DFT results

[r2SCAN] orthorhombic intermetallic V3W3Mo2 [#71]: density of states at the Fermi energy including spin-orbit interaction = 0.49 per eV per atom
[r2SCAN] monoclinic intermetallic Ca8Pt2Ga [#12]: density of states at the Fermi energy including spin-orbit interaction = 0.61 per eV per atom
[r2SCAN] VFePt2 [Pmmn]: density of states at the Fermi energy including spin-orbit interaction = 0.49 per eV per atom, spin-orbit-corrected cohesive energy E_coh = 5.42 eV per atom
[r2SCAN] W5Sb4 [I4/m]: density of states at the Fermi energy including spin-orbit interaction = 0.57 per eV per atom
[r2SCAN] triclinic intermetallic Mg2In3Sn2 [#2]: density of states at the Fermi energy including spin-orbit interaction = 0.42 per eV per atom
[r2SCAN+rVV10] LiSnI4 [C2/m]: density of states at the Fermi energy including spin-orbit interaction = 0.63 per eV per atom
[r2SCAN] tetragonal intermetallic Ni2PtZn [#123]: density of states at the Fermi energy including spin-orbit interaction = 0.67 per eV per atom, spin-orbit-corrected cohesive energy E_coh = 4.19 eV per atom
[r2SCAN] cubic titanium tantalum nitride (TiTa3N4) [#221]: density of states at the Fermi energy including spin-orbit interaction = 0.42 per eV per atom, spin-orbit-corrected cohesive energy E_coh = 7.02 eV per atom
[r2SCAN] monoclinic lithium europium iridium oxide (LiEu2IrO6) [#14]: density of states at the Fermi energy including spin-orbit interaction = 0.79 per eV per atom
[r2SCAN] Sr2Ag4GaSn3 [P-4m2]: density of states at the Fermi energy including spin-orbit interaction = 0.42 per eV per atom
[r2SCAN] monoclinic intermetallic Sr3Pt2In3 [#12]: density of states at the Fermi energy including spin-orbit interaction = 0.43 per eV per atom
[r2SCAN] monoclinic intermetallic Ca2Ir2InAl3 [#8]: density of states at the Fermi energy including spin-orbit interaction = 0.46 per eV per atom